compound  symmetry  theory  remark  result
hexagonal Mg4W3Mo2N10H2  P6_3/mmc, No. 194  r2SCAN+rVV10  -  energy above competing phases 0 meV/atom; cohesive energy 5.63 eV/atom
monoclinic HgCd2ZnSb4  Pc, No. 7  HSE06 hybrid DFT  -  energy above competing phases 26 meV/atom
monoclinic NaBi2FeO6  P2_1, No. 4  r2SCAN+U  with spin-orbit coupling  energy above competing phases 43 meV/atom